Formula; Space group; System; Method; Result
Chevrel-phase AgMo6S8; -; (11-20) slab, terminated by S over MoS; r2SCAN meta-GGA; Δz of surface S (positive away from the slab center) 0.07 Å
Mg2PbMnO6; R3; Sb atom occupying a Mg lattice site (site 1 of 2), 1 in every 8 substituted; r²SCAN+rVV10; energy of substitution 2.79 eV